Task: estimate the r2SCAN+rVV10 result for amorphous 43.4Nb2O5–33.6La2O3–23TiO2 (mol%) (remark: a learned potential made the glass).
Answer: material density 5.187 g/cm^3, elastic modulus 76.826 GPa, average coordination number of the cations 6.326, average nearest-neighbor bond length 2.207 Å and energy of formation -3.287 eV/atom

Task: estimate the r2SCAN+SOC result for trigonal InB3AsSb3 [P3m1].
Answer: theoretical band gap 0.00 eV

Task: estimate the r2SCAN+rVV10 result for the (103) surface of BaZnBi2 [I4/mmm] (ending in Ba over Zn).
Answer: workfunction 2.76 eV

Task: estimate the r²SCAN result for orthorhombic BaSrP2O7 [Pnma].
Answer: electron effective mass mn* (density of states) 0.54 m₀, conduction band effective density of states Nc at 300 K 1e+19 per cm³, energy separation between the two lowest conduction bands 0.64 eV, mh* 4.9 m₀, density-of-states mass md* for holes 6.7 m₀ and valence band effective density of states Nv at 300 K 4.4e+20 per cm³